Simulation summary

We ran r²SCAN with spin–orbit coupling on CoRhGe2 (Pmc21) and found that its orbital moments (spins along c, Co) is 0.042 μB.